Computed values

## CrMoF7 (C2/c)
r2SCAN+U results
largest atomic moment: 2.39 μB
magnetisation: 0.00 T
lead of parallel spins over the best other order: -10 meV per magnetic atom

## LaCo3H (R3m)
DFT (r2SCAN) results
remark: the magnetic order is undecided
largest atomic moment: 1.95 μB
magnetisation: 0.00 T
size of the spin polarisation at Fermi level: 0.0 %
lead of parallel spins over the best other order: -3.6 meV per magnetic atom

## Rb2AgCrCl6 (P-3m1, No. 164)
r2SCAN+rVV10 results
largest atomic moment: 2.72 μB
magnetisation: 0.00 T
lead of parallel spins over the best other order: -2 meV per magnetic atom

## Na2BeVF6 (Fm-3m, No. 225)
r2SCAN+U results
remark: the magnetic order is undecided
largest atomic moment: 2.23 μB
magnetisation: 0.32 T
lead of parallel spins over the best other order: 0.0 meV per magnetic atom

## Sc2CrTaN4 (P63/mmc, No. 194)
DFT (r2SCAN) results
largest atomic moment: 2.34 μB
magnetisation: 0.00 T
size of the spin polarisation at Fermi level: 0.0 %
lead of parallel spins over the best other order: -77 meV per magnetic atom

## Pb2Fe3O6Br (P-1)
r2SCAN+U results
largest atomic moment: 3.97 μB
magnetisation: 0.00 T
lead of parallel spins over the best other order: -9 meV per magnetic atom

## CoIBr (I212121)
PBE0 results
largest atomic moment: 2.59 μB
magnetisation: 0.00 T
lead of parallel spins over the best other order: -26 meV per magnetic atom

## LiFeMoO4 (Imma, No. 74)
r2SCAN+U results
largest atomic moment: 3.72 μB
magnetisation: 0.46 T
lead of parallel spins over the best other order: -202 meV per magnetic atom